DFT results

La3YLu2Sb3Bi3 [Cm, #8]
functional: PBEsol
volume of the unit cell (24 atoms): 751.6 Å³

NbMo6Cr [Cmmm]
functional: PBEsol
volume of the unit cell (16 atoms): 241.7 Å³
volume per atom: 15.11 Å³